Simulation summary

Na3Mn2BiO6 (C2/m, No. 12) was studied in r2SCAN+rVV10, where its total spin moment equals 0.00 μB per formula unit.

Na2NiS2 (Ibam, No. 72) was studied in r2SCAN+rVV10, where its total spin moment equals 0.00 μB per formula unit.

Within r2SCAN, Fe6RhIr5 (Cmmm, No. 65) is found to have a total spin moment of 0.00 μB per formula unit.

Within PBEsol, B2 PdMn is found to have a total spin moment of 0.00 μB per formula unit.